Simulation summary

Task: estimate the r2SCAN result for Fe7Ir (Im-3m).
Answer: nearest neighbours (Fe–Fe) 2.51 Å and nearest neighbours (Fe–Ir) 2.51 Å

Q: What does r2SCAN+rVV10 give for the rubidium sodium protactinium sulfide RbNa$_{3}$Pa$_{4}$S$_{12}$ (No. 204)?
A: The nearest neighbours (Pa–S) is 2.63 Å, the nearest neighbours (Na–S) is 2.83 Å and the nearest neighbours (Rb–S) is 3.58 Å.

Q: What does r2SCAN give for BaZrB$_{2}$O$_{6}$ (No. 148)?
A: The nearest neighbours (B–O) is 1.37 Å, the nearest neighbours (Zr–O) is 2.09 Å and the nearest neighbours (Ba–O) is 2.80 Å.

Q: What does r2SCAN give for intermetallic Mg$_{14}$NbGa (No. 38)?
A: The nearest neighbours (Mg–Nb) is 3.03 Å, the nearest neighbours (Mg–Ga) is 3.04 Å and the nearest neighbours (Mg–Mg) is 3.05 Å.